Task: estimate the r2SCAN+rVV10 result for NaSnSbTe3 (P3m1).
Answer: distance to the convex hull 0.0 meV/atom, cohesion energy 2.93 eV atom⁻¹, ρ_calc 5.68 g cm⁻³ and E_form (SOC) -0.439 eV atom⁻¹

Q: What does r2SCAN+U+rVV10 give for RbIn2TiI6 (P1, No. 1)?
A: The distance to the convex hull is 87 meV/atom, the ρ_calc is 4.42 g cm⁻³ and the E_form (SOC) is -0.838 eV atom⁻¹.

Q: What does r2SCAN+rVV10 give for CsTl2SbCl6 (R3)?
A: The distance to the convex hull is 81 meV/atom, the cohesion energy is 2.97 eV atom⁻¹, the ρ_calc is 4.30 g cm⁻³ and the E_form (SOC) is -1.318 eV atom⁻¹.

Q: What does r2SCAN+rVV10 give for neodymium diselenide (P21/c, No. 14) (remark: 4f levels left out)?
A: The distance to the convex hull is 0.0 meV/atom and the ρ_calc is 6.76 g cm⁻³.